monoclinic La2CaTe4 (space group P2/m); r2SCAN+rVV10; molar heat capacity at constant volume at 50 K 91.7 J/(mol K); molar heat capacity at constant volume at 100 K 143.5 J/(mol K); molar heat capacity at constant volume at 200 K 165.9 J/(mol K); molar heat capacity at constant volume at 298 K 170.8 J/(mol K); molar heat capacity at constant volume at 600 K 173.6 J/(mol K); molar heat capacity at constant volume at 1000 K 174.3 J/(mol K)
triclinic Pd13Ni2 (space group P-1); DFT (r2SCAN); hull distance 12 meV per atom; cohesive energy E_c 4.17 eV atom⁻¹; DOS at the Fermi level 1.05 per eV per atom; Sommerfeld constant without mass enhancement 37.2 mJ/(mol K²); theoretical density 11.43 g cm⁻³
tetragonal InTi2HfN (space group P4/mmm); DFT (r2SCAN); hull distance 51 meV per atom; cohesive energy E_c 5.52 eV atom⁻¹; DOS at the Fermi level 0.49 per eV per atom; Sommerfeld constant without mass enhancement 5.75 mJ/(mol K²); theoretical density 8.52 g cm⁻³; ΔE_f with SOC -0.941 eV atom⁻¹
rhombohedral PbCaSSe (space group R3m); PET-OMAD-S (machine-learned potential); S(298.15 K) 160.88 J/(mol K)
tetragonal Pd2YGe2 (space group I4/mmm); PBEsol+DMFT; linear specific heat coefficient γ 5.550 mJ/(mol K²)
orthorhombic SnCu3F8 (space group C222); r2SCAN+U; hull distance 142 meV per atom; DOS at the Fermi level 0.33 per eV per atom; Sommerfeld constant without mass enhancement 9.2 mJ/(mol K²); theoretical density 4.35 g cm⁻³; ΔE_f with SOC -1.932 eV atom⁻¹
Y5Ni2Sn (space group I4/mcm); DFT (r2SCAN); hull distance 34 meV per atom; cohesive energy E_c 4.60 eV atom⁻¹; DOS at the Fermi level 0.91 per eV per atom; Sommerfeld constant without mass enhancement 17.12 mJ/(mol K²); theoretical density 5.73 g cm⁻³; ΔE_f with SOC -0.459 eV atom⁻¹
NaYMgWO6 (space group P21); DFT (r2SCAN); molar heat capacity at constant volume at 50 K 25 J/(mol K); molar heat capacity at constant volume at 100 K 76 J/(mol K); molar heat capacity at constant volume at 200 K 151 J/(mol K); molar heat capacity at constant volume at 298 K 191 J/(mol K); molar heat capacity at constant volume at 600 K 231 J/(mol K); molar heat capacity at constant volume at 1000 K 242 J/(mol K)
rhombohedral Ti2Se3 (space group R-3); DFT (r2SCAN); hull distance 3 meV per atom; cohesive energy E_c 4.75 eV atom⁻¹; DOS at the Fermi level 0.51 per eV per atom; Sommerfeld constant without mass enhancement 6.05 mJ/(mol K²); theoretical density 5.38 g cm⁻³
rhombohedral Cr3MnMg2S8 (space group R-3m); DFT (r2SCAN); molar heat capacity at constant volume at 50 K 46 J/(mol K); molar heat capacity at constant volume at 100 K 150 J/(mol K); molar heat capacity at constant volume at 200 K 267 J/(mol K); molar heat capacity at constant volume at 298 K 308 J/(mol K); molar heat capacity at constant volume at 600 K 339 J/(mol K); molar heat capacity at constant volume at 1000 K 346 J/(mol K)
tetragonal NbAsP (space group P4/nmm), keeping the HfAsP lattice; PBEsol+DMFT; linear specific heat coefficient γ 3.471 mJ/(mol K²)
Y5MgAu4 (space group P4/mmm); DFT (r2SCAN); hull distance 62 meV per atom; cohesive energy E_c 4.36 eV atom⁻¹; DOS at the Fermi level 0.62 per eV per atom; Sommerfeld constant without mass enhancement 14.7 mJ/(mol K²); theoretical density 8.70 g cm⁻³; ΔE_f with SOC -0.778 eV atom⁻¹
HfZrAg2 (space group P4mm); DFT (r2SCAN); hull distance 0.0 meV per atom; cohesive energy E_c 4.56 eV atom⁻¹; DOS at the Fermi level 0.54 per eV per atom; Sommerfeld constant without mass enhancement 5.08 mJ/(mol K²); theoretical density 10.25 g cm⁻³; ΔE_f with SOC -0.119 eV atom⁻¹
tetragonal CrRh2Ge (space group P4/mmm); DFT (r2SCAN); hull distance 86 meV per atom; cohesive energy E_c 4.92 eV atom⁻¹; DOS at the Fermi level 0.55 per eV per atom; Sommerfeld constant without mass enhancement 5.20 mJ/(mol K²); theoretical density 9.91 g cm⁻³
rhombohedral Ir5Y2B2 (space group R-3m); DFT (r2SCAN); hull distance 0.0 meV per atom; cohesive energy E_c 7.06 eV atom⁻¹; DOS at the Fermi level 0.34 per eV per atom; Sommerfeld constant without mass enhancement 7.29 mJ/(mol K²); theoretical density 14.31 g cm⁻³; ΔE_f with SOC -0.806 eV atom⁻¹
tetragonal CoFeSrP2 (space group I-4m2); DFT (r2SCAN); hull distance 15 meV per atom; cohesive energy E_c 4.39 eV atom⁻¹; DOS at the Fermi level 0.36 per eV per atom; Sommerfeld constant without mass enhancement 4.25 mJ/(mol K²); theoretical density 5.38 g cm⁻³
PtCu2Au (space group P4/mmm); DFT (r2SCAN); hull distance 5 meV per atom; cohesive energy E_c 4.35 eV atom⁻¹; DOS at the Fermi level 0.27 per eV per atom; Sommerfeld constant without mass enhancement 2.52 mJ/(mol K²); theoretical density 15.47 g cm⁻³; ΔE_f with SOC -0.128 eV atom⁻¹
orthorhombic MgRb2Te2 (space group Ibam); r2SCAN+rVV10; molar heat capacity at constant volume at 50 K 73.0 J/(mol K); molar heat capacity at constant volume at 100 K 101.0 J/(mol K); molar heat capacity at constant volume at 200 K 117.0 J/(mol K); molar heat capacity at constant volume at 298 K 121.0 J/(mol K); molar heat capacity at constant volume at 600 K 123.5 J/(mol K); molar heat capacity at constant volume at 1000 K 124.5 J/(mol K)
orthorhombic ZnBaCl4 (space group Pnna); r2SCAN+rVV10; vibrational entropy S_vib at T = 50 K 40.2 J/(mol K); vibrational entropy S_vib at T = 100 K 97.8 J/(mol K); vibrational entropy S_vib at T = 200 K 181.8 J/(mol K); vibrational entropy S_vib at T = 298 K 236.4 J/(mol K); vibrational entropy S_vib at T = 600 K 338.4 J/(mol K); vibrational entropy S_vib at T = 1000 K 414.0 J/(mol K)
A15 Cr3Ge, uniaxial strain ε = -1% along [111]; PBEsol+DMFT; linear specific heat coefficient γ 9.164 mJ/(mol K²)
hexagonal GaCuRhMg3Y3 (space group P-6); DFT (r2SCAN); hull distance 17 meV per atom; cohesive energy E_c 3.78 eV atom⁻¹; DOS at the Fermi level 0.73 per eV per atom; Sommerfeld constant without mass enhancement 15.48 mJ/(mol K²); theoretical density 4.93 g cm⁻³
orthorhombic NbSi2 (space group Cmcm); PBEsol+DMFT; linear specific heat coefficient γ 3.189 mJ/(mol K²); vs measured: NbSi2 (P6222): Sommerfeld coefficient 3.45 mJ/(mol K²) (low-temperature specific heat)
monoclinic Zn11AuSr (space group C2/m); DFT (r2SCAN); hull distance 86 meV per atom; cohesive energy E_c 1.82 eV atom⁻¹; DOS at the Fermi level 0.33 per eV per atom; Sommerfeld constant without mass enhancement 10.0 mJ/(mol K²); theoretical density 7.88 g cm⁻³; ΔE_f with SOC -0.177 eV atom⁻¹
tetragonal Ga3CoYGe (space group I4mm); DFT (r2SCAN); hull distance 15 meV per atom; cohesive energy E_c 4.02 eV atom⁻¹; DOS at the Fermi level 0.25 per eV per atom; Sommerfeld constant without mass enhancement 3.54 mJ/(mol K²); theoretical density 6.90 g cm⁻³